{"formula": "cubic MgMo3", "sg": "Pm-3n", "xc": "PBEsol", "unit cell volume [Å³]": 124.0, "number of atoms in the cell": 8}